Simulation summary

DFT (r2SCAN) predicts that La₂Rh₃IrGe₄ [#115] has a R(450 nm) of 46 %, a R(550 nm) of 42 %, a R(633 nm) of 48 % and a R(650 nm) of 48 %. DFT (r2SCAN) predicts that Y₅Rh₄Cu [#123] has a R(450 nm) of 35 %, a R(550 nm) of 43 %, a R(633 nm) of 58 % and a R(650 nm) of 60 %. DFT (r2SCAN) gives Yb2Ni12P7 [P-6] a R(450 nm) of 40 %, a R(550 nm) of 48 %, a R(633 nm) of 52 % and a R(650 nm) of 53 %. DFT (r2SCAN) gives EuZnGe [#194] a R(450 nm) of 42 %, a R(550 nm) of 47 %, a R(633 nm) of 49 % and a R(650 nm) of 50 %. DFT (r2SCAN) gives Nb₅Ru₆Ga [#12] a R(450 nm) of 59 %, a R(550 nm) of 58 %, a R(633 nm) of 58 % and a R(650 nm) of 58 %. DFT (r2SCAN) gives La2Ir3CuSi4 [P-4m2] a R(450 nm) of 37 %, a R(550 nm) of 51 %, a R(633 nm) of 55 % and a R(650 nm) of 57 %. DFT (r2SCAN) gives Ni₂H [#164] a R(450 nm) of 60 %, a R(550 nm) of 64 %, a R(633 nm) of 66 % and a R(650 nm) of 66 %. DFT (r2SCAN) predicts that LaRuGeSi₂ [#107] has a R(450 nm) of 49 %, a R(550 nm) of 52 %, a R(633 nm) of 56 % and a R(650 nm) of 55 %. r2SCAN+rVV10 gives SnTeI₆ [#12] a R(450 nm) of 44 %, a R(550 nm) of 42 %, a R(633 nm) of 40 % and a R(650 nm) of 40 %. DFT (r2SCAN) predicts that BaLaMg₂Rh [#123] has a R(450 nm) of 47 %, a R(550 nm) of 50 %, a R(633 nm) of 50 % and a R(650 nm) of 50 %. DFT (r2SCAN) gives Sc₂Ga₃Al [#194] a R(450 nm) of 58 %, a R(550 nm) of 54 %, a R(633 nm) of 56 % and a R(650 nm) of 56 %. DFT (r2SCAN) gives B11 TiAg [P4/nmm] a R(450 nm) of 65 %, a R(550 nm) of 63 %, a R(633 nm) of 64 % and a R(650 nm) of 64 %.